With r²SCAN, we obtain for ZnSc₂(SeO₃)₄ (Pc) a main component V_zz of the EFG tensor at Zn of 3.87 ×10²¹ V/m², an asymmetry parameter of the electric field gradient at Zn of 0.30, a Zn quadrupolar coupling constant C_Q (absolute value) of 11.4 MHz and a position of the highest-frequency peak in the zinc NQR spectrum of 3.37 MHz.
With r²SCAN, we obtain for β-Zn₂V₂O₇ a V quadrupolar coupling constant C_Q (absolute value) of 8.92 MHz and a position of the highest-frequency peak in the vanadium NQR spectrum of 1.91 MHz.
With r²SCAN, we obtain for β-LaSc3(BO3)4 (R32) (at 600 K) a median mean free path of heat-carrying phonons of 1.7 nm, a median velocity of the phonons responsible for heat conduction of 2.5 km/s and a median lifetime of heat-carrying phonons of 0.66 ps.
Calculations on C₁₀H₁₃ClN₄O (Cc) with r2SCAN+rVV10 shifted to the HSE06 gap yield a refractive index in the long-wavelength limit of 1.79, an electronic dielectric constant of 3.21, an index of refraction at 589 nm of 1.85, a Δn (long-wavelength limit) of 0.145, a double refraction for 589 nm light of 0.164 and a constringence of 18.
Calculations on Lu₃CuO₆ (P1̄) (600 K) with r²SCAN yield a lattice thermal conductivity (κ_l) along [100] of 4.2 W/m·K, a lattice contribution to the b-axis thermal conductivity of 3.9 W/m·K and a κ_L along c of 3.3 W/m·K.
Calculations on RbKLiAlAs₂ (Pbcm) with HSE06+D3 yield a net magnetization of 0.00 μB/atom.
With r2SCAN+rVV10 with HSE06 band edges, we obtain for the Ni_{Sn} defect in K₃Na₂SnP₃ (Cmce) an emission FWHM at 300 K for hole capture in charge state -1 of 0.30 eV.
With r²SCAN, we obtain for Au₄AlSn₅ (C2/m) a N(E_F) of 0.36 per eV per atom.
With r2SCAN+rVV10, we obtain for Rb2ZrS4 (Pbca) a number of electrons in occupied 4p states per Rb atom of 6.0, a Rb 4p-band center vs. VBM (occupied states) of -10.41 eV, a number of electrons in occupied 4d states per Zr atom of 2.6, a number of electrons in occupied 3p states per S atom of 4.7 and a S 3p-band center vs. VBM (occupied states) of -2.21 eV.
With r²SCAN, we obtain for CuNb₂O₆ (P1̄) (600 K) a lattice thermal conductivity κ_L of 4.1 W/m·K, a κ_lat without phonon-isotope scattering of 4.1 W/m·K, a phonon thermal conductivity for a grain size of 100 nm of 3.5 W/m·K, a lattice thermal diffusivity (D_lat) of 1.4 mm²/s, a volumetric heat capacity at constant volume of 3.06 MJ/(m³ K) and an anharmonic linewidth/frequency (heat-capacity-weighted, %) of 4.4.
Calculations on Ba₂RhGa (R3m) with r2SCAN+rVV10 yield a spontaneous magnetization of 0.030 T and a spin polarization P at the Fermi energy of 7 %.
Calculations on LiAlC4N4 (P-43m) with SCAN+rVV10 yield a volume per atom of 20.4 Å3/atom.
Calculations on PbCl₄ (C2/c) (at p = 3 GPa) with rVV10 yield a lowest optical phonon frequency at Γ (imaginary shown as negative) of 38.08 cm-1.
With r2SCAN+rVV10, we obtain for Ca3(BO3)As (P63/mmc) a compression modulus of 72 GPa.
Calculations on VPO4 (Cc) with r2SCAN+U yield a P–O nearest-neighbor distance of 1.50 Å and a V–O nearest-neighbor distance of 2.00 Å.
Calculations on Sn3GeTe4 (R3m) with HSE06+SOC yield an electrical conductivity per relaxation time σ/τ of the undoped material at 300 K of 0.025 ×10¹⁸ per Ω m s, an electrical conductivity per relaxation time σ/τ of the undoped material at 600 K of 0.39 ×10¹⁸ per Ω m s and an electrical conductivity per relaxation time σ/τ of the undoped material at 900 K of 1.6 ×10¹⁸ per Ω m s.
With r2SCAN+rVV10, we obtain for NiGe(011) [Pnma]/GaP(110) [F4̄3m] (remark: this method failed a lab check: work of separation) a work per unit area to separate the interface into two free surfaces of 1.57 J m⁻².
With LDA, we obtain for Hf₂MnCo₃ (R3̄m) a lowest optical phonon frequency at Γ (imaginary shown as negative) of 125.6 cm-1.
With PET-OMAD-S (machine-learned potential), we obtain for CuGeSb (P2₁3) a compression modulus of 84 GPa.
Calculations on perovskite CrPuO₃ with HSE yield a calculated min. direct gap of 2.60 eV.
With PET-OMat-S (machine-learned potential), we obtain for NaBaAs (P63/mmc) a volume per atom of 31.5 Å3/atom.
With HSE, we obtain for Li3Ag2AuAt6 (P31m) a formation energy per atom of -0.93 eV/atom.
Calculations on PtGeS (Pca2₁) with r²SCAN yield an RMS atomic displacement (Pt, a axis, 298 K) of 0.056 Å, a b-axis RMS displacement of Pt at 298 K of 0.055 Å, a u_rms,∥c(Pt, 298 K) of 0.056 Å, an RMS atomic displacement (Ge, a axis, 298 K) of 0.062 Å, a b-axis RMS displacement of Ge at 298 K of 0.062 Å and a u_rms,∥c(Ge, 298 K) of 0.063 Å.
With r²SCAN, we obtain for CaPt₃Al₅ (Cmcm) a width of the hyperbolic region of 0.00 eV and a mean interband ε″ (800–2500 nm) of 38.
With r²SCAN, we obtain for YBi₂Cu₂O₄Se₂ (I4/mmm) a Bi–O nearest-neighbor distance of 2.23 Å, an Y–O nearest-neighbor distance of 2.37 Å and a Cu–Se nearest-neighbor distance of 2.45 Å.
With r²SCAN, we obtain for a nearest-neighbor Oᵢ–O_{C} pair in 4H-SiC (P6₃mc) a metastable (+2/+1) defect level above the top of the valence band of 1.50 eV.
With PBEsol+U, we obtain for PrAgAl3 (I4mm) (+1.5% biaxial strain in the (100) plane) a calculated band-gap energy of 0.00 eV.
Calculations on C₁₉H₁₁Cl₂CuN₃OS₂ (P1̄) with r2SCAN+rVV10 yield a net magnetization of 0.00 μB/atom.
With r²SCAN, we obtain for Sr₂AgIn₄Ga₃ (P4̄m2) a partial DOS of Sr 4d states at E_F per eV and Sr atom of 0.25, a partial DOS of Ag 4d states at E_F per eV and Ag atom of 0.054, a partial DOS of In 5s states at E_F per eV and In atom of 0.050, a partial DOS of In 5p states at E_F per eV and In atom of 0.25, a partial DOS of Ga 4s states at E_F per eV and Ga atom of 0.024 and a partial DOS of Ga 4p states at E_F per eV and Ga atom of 0.22.
With r²SCAN, we obtain for PdCuIn4 (P4/mmm) a Cu–In nearest-neighbor distance of 2.73 Å and a Pd–In nearest-neighbor distance of 2.76 Å.
With HSE, we obtain for La₂CSe (R3̄m) a volume per atom of 24.6 Å3/atom.
With GFN1-xTB (tight binding), we obtain for B20 CoSi (+3% strain applied along the [111] axis) an E(ε) − E(0) of 5.343 meV per atom and a uniaxial stress (tension positive) of 4.859 GPa.